First-principles data

Task: estimate the r2SCAN+U fit to orders result for Mn2F5 (P-1).
Answer: magnon bandwidth W from a fit to the energies of magnetic configurations 68 meV, θ<sub>CW</sub> (fit to energies of magnetic configurations) 242 K, spin-wave velocity (total-energy mapping) 4.2 km s⁻¹ and molecular-field Néel point (fit to ordered spin states) 293 K
Experimentally, Mn2F5 (phase not stated) has a Curie-Weiss temperature of -45 K (magnetic susceptibility).